| crystal | space group | case | method | remark | result |
|---|---|---|---|---|---|
| Pb$_2$Gd$_2$O$_7$ pyrochlore | - | - | r2SCAN meta-GGA | - | Néel temperature 0.32 K; mean-field transition temperature T$_{MF}$ 3.9 K; Weiss temperature -12 K; width of the magnon spectrum 0.56 meV |
| GaAl$_2$P$_3$ | #9 | $\mathrm{V_{Ga}}$, growth conditions giving the lowest defect formation energy | r²SCAN with HSE06 band edges | further charges may be stable | defect formation energy of the 0 charge state for E$_F$ at the valence band edge 4.20 eV; defect formation energy of the -1 charge state for E$_F$ at the valence band edge 4.74 eV; defect formation energy of the -2 charge state for E$_F$ at the valence band edge 6.03 eV; defect formation energy of the -3 charge state for E$_F$ at the valence band edge 7.81 eV |
| junction between In$_{0.1875}$Al$_{0.6875}$Ga$_{0.125}$N and AlGaN (Al content 18.75%) on GaN(0001) | - | - | HSE06+SOC | this method failed a lab check: barrier for holes | valence band offset (first layer relative to the second layer) -0.187 eV |
| NaLi$_3$CaGd$_4$Mg$_3$Si$_4$O$_{16}$F$_8$ | #5 | - | HSE06 hybrid DFT | - | calculated direct band gap 5.92 eV; density ρ 4.77 g cm⁻³; ΔE vs. competing phases 15 meV atom⁻¹ |
| CsNdTa$_2$O$_7$ | #123 | - | HSE06 hybrid DFT | - | ion-clamped dielectric constant 3.72; RI 1.93; linear birefringence 0.065; sub-bandgap reflectance 0.101; electronic contribution to the polarizability 19.5 Å³ per formula unit |
| LaCu$_4$Zn$_2$ | #139 | - | r2SCAN meta-GGA | - | energy width ΔE of the hyperbolic window 0.00 eV; avg. Im ε$_{inter}$ for λ from 800 to 2500 nm 37 |
| Ba$_3$Ga$_2$Si$_2$ | #71 | - | r2SCAN meta-GGA | - | electric field gradient V$_{zz}$ at Ga 2.78 ×10²¹ V/m²; asymmetry parameter of the electric field gradient at Ga 0.70; magnitude of C$_Q$(Ga) 11.5 MHz; highest Ga NQR frequency 6.19 MHz; electric field gradient V$_{zz}$ at Si 1.88 ×10²¹ V/m²; asymmetry parameter of the electric field gradient at Si 0.75 |
| PbFCl-type LaSeF | #129 | - | SOGGA | - | lowest zone-center optical phonon frequency (negative if imaginary) 81.69 cm-1 |
| Co$_2$Ag$_3$Cu | #156 | - | DFT (PBEsol) | - | calculated energy band gap 0.00 eV |
| Y2VO5 | C2/c | - | r²SCAN+U | - | formation energy from the elements -3.40 eV/atom |
| Cu5Si | Cm | - | r2SCAN meta-GGA | - | spectral reflectance R(λ) at 450 nm 59 %; spectral reflectance R(λ) at 550 nm 64 %; spectral reflectance R(λ) at 633 nm 72 %; spectral reflectance R(λ) at 650 nm 73 % |
| Ta3Ge | I-4 | - | r2SCAN meta-GGA | - | second-order elastic constant C$_{11}$ 294 GPa; second-order elastic constant C$_{12}$ 192 GPa; second-order elastic constant C$_{13}$ 141 GPa; second-order elastic constant C$_{33}$ 368 GPa; second-order elastic constant C$_{44}$ 66.4 GPa; second-order elastic constant C$_{66}$ 114 GPa |
| Ba$_3$Ge$_2$B$_6$O$_{16}$ | #2 | T/K = 600 | r2SCAN meta-GGA | - | intragrain lattice thermal conductivity along a for a grain size of 100 nm 1.4 W/(m·K); lattice thermal conductivity κ$_L$ of an individual 100 nm crystallite along the b axis 0.83 W/(m·K); κ$_L$ ∥ c (within one 100 nm grain) 1.5 W/(m·K) |
| NaHfO(AsO4) | C2/c | - | r2SCAN meta-GGA | - | electron effective mass 0.51 m_e |
| La$_4$RhSi | #15 | - | r2SCAN meta-GGA | - | (ρλ)_max (worst transport axis) 41.7 ×10⁻¹⁶ Ω m² |
| K$_5$Te$_3$ | #87 | negative charge carriers (e⁻) | HSE06+SOC | - | Seebeck coefficient (1e+18 cm⁻³ doping, 300 K) -551 uV/K; Seebeck coefficient (1e+19 cm⁻³ doping, 300 K) -352 uV/K; Seebeck coefficient (1e+20 cm⁻³ doping, 300 K) -143 uV/K |